Computed values

r2SCAN gives Sr5Rh in Pmma a mean Bader charge (Sr) of 0.58 e and a mean Bader charge (Rh) of -2.72 e.
HSE06 gives Pt1 Rh2 Ru1 in I-4m2, No. 119 an elastic constant C13 of 218.0 GPa, an elastic constant C33 of 483.2 GPa, an elastic constant C44 of 216.7 GPa, a Poisson's ratio (Hill average) of 0.255, a longitudinal speed of sound in a polycrystal of 6.028 km/s and a transverse speed of sound in a polycrystal of 3.455 km/s.